Calculated properties

Q: What does GGA-PBEsol give for Mn3FeTe4 [P-3m1]?
A: The total spin moment per formula unit is 12.24 μB.